We ran r2SCAN+rVV10 on Cs5OBrCl2 in Immm and found that its hole effective mass along [100] is 0.32 m_e.

When MoZrCN in P4mm is calculated with PET-OMat-S (machine-learned potential), the lowest zone-center optical phonon frequency (negative if imaginary) is -162.9 1/cm.

When an oxygen–zirconium divacancy in monoclinic zirconium(IV) oxide in P21/c is calculated with r2SCAN (remark: v_Zr can rearrange into a lower defect), the binding energy for (V_{O}–V_{Zr})²⁻ from V_{O}²⁺ + V_{Zr}⁴⁻ (energy released on pairing) is 3.04 eV and the binding energy for (V_{O}–V_{Zr})³⁻ from V_{O}⁺ + V_{Zr}⁴⁻ (energy released on pairing) is 1.77 eV.

When Ga2Ge2O7 in C2/m is calculated with HSE06, the electronic contribution to the dielectric constant is 3.41, the RI is 1.85, the optical anisotropy Δn is 0.048, the normal-incidence reflectance below the band gap is 0.088 and the α_e is 13.1 Å³ per formula unit.

We ran r2SCAN+rVV10 on trigonal AlPO4(10-10) on top of tetragonal CdAs2(110) and found that its shortest nearest-neighbour distance across the interface is 2.14 Å.

We ran r2SCAN+rVV10 on BaSrTe2 in R-3m and found that its Ba-projected mean phonon frequency is 84 1/cm, its Sr-projected mean phonon frequency is 103 1/cm and its Te-projected mean phonon frequency is 86 1/cm.

When Pd2Bi2Te in Cmc21 is calculated with HSE06, the computed band gap in the presence of spin-orbit coupling is 0.00 eV.

We ran r2SCAN+rVV10 on tetragonal ZnF2(100) on top of calcium ferrite-type SrIn2O4(001) and found that its W_sep is 1.86 J/m², its shortest nearest-neighbour distance across the interface is 1.86 Å and its interface dipole potential step ΔV is 0.96 eV.

When the (010) C8H9CoNO6 surface in P-1 (N-terminated, with H beneath) is calculated with r2SCAN+rVV10, the directionally averaged tensile surface stress is 0.6 N/m.

When mobile electrons in La2HfO5 in Pnma is calculated with HSE06 + spin-orbit coupling, the thermoelectric power (TEP) at 300 K with doping of 1e+18 per cubic centimetre is -410 uV/K, the thermoelectric power (TEP) at 300 K with doping of 1e+19 per cubic centimetre is -218 uV/K and the thermoelectric power (TEP) at 300 K with doping of 1e+20 per cubic centimetre is -73 uV/K.

We ran HSE06 on Mn2Al5Ga in Pbam (remark: not the ground state) and found that its density of states N(E) averaged over approximately E_F ± 0.4 eV is 0.300 states/eV per atom and its largest local spin magnetic moment μ_spin is 4.064 μB.

We ran HSE06 on TlYP2Se6 in P21 and found that its computed band gap is 2.23 eV.

We ran r2SCAN on SrMg3Zn2 in C2/m and found that its DOS(E_F) is 0.54 per eV per atom.

We ran r2SCAN+SOC on Sr2MgAg in Fm-3m and found that its density of states N(E) averaged over approximately E_F ± 0.4 eV is 0.786 states/eV per atom.

When C3H8N2O6Zn in P212121 is calculated with r2SCAN+rVV10, the m_e* is 6.00 m_e.

We ran r2SCAN+rVV10 on CaAlGeN3 in Cc and found that its shear elastic modulus is 84 GPa and its Young's modulus E is 216 GPa.

When LiAlTe2 in P-3m1 is calculated with PBEsol, the computed smallest valence-to-conduction band gap at the same k-point is 1.273 eV.

When electrons in K2Sn2S5 in C2/c is calculated with r2SCAN + spin-orbit coupling, the thermoelectric power (TEP) at 300 K with doping of 1e+18 per cubic centimetre is -515 uV/K, the thermoelectric power (TEP) at 300 K with doping of 1e+19 per cubic centimetre is -319 uV/K, the thermoelectric power (TEP) at 300 K with doping of 1e+20 per cubic centimetre is -143 uV/K and the thermoelectric power (TEP) at 300 K with doping of 1e+21 per cubic centimetre is -43 uV/K.

When Ra4NiRe2O12 in R-3m is calculated with r2SCAN+U shifted to the HSE06 gap, the refractive index perpendicular to the c axis at 589 nm is 2.40 and the n (E ∥ c, λ = 589 nm) is 2.37.

When mobile electrons in MgZnTe2 in I-42d is calculated with r2SCAN + spin-orbit coupling, the highest power factor normalised by the relaxation time at 300 K with a Seebeck coefficient of magnitude no less than 100 microvolts per K is 1.6 ×10¹⁰ W/(m K² s).

When the (11-20) surface of TiNb3C2P2 in P3m1 (6.5 Å film) is calculated with LDA, the electron work function is 4.23 eV.

We ran r2SCAN on Pd6Ag2Ge in P-62m and found that its avg. Bader charge (Pd) is -0.14 e, its avg. Bader charge (Ag) is 0.11 e and its avg. Bader charge (Ge) is 0.62 e.

When Sr8Ag3Au2 in Cmmm is calculated with r2SCAN, the volume per atom is 35.3 Å³ per atom.

When the (001) surface of CrMn2Co3B3 in Pmma is calculated with r2SCAN, the surface energy is 2.81 J/m².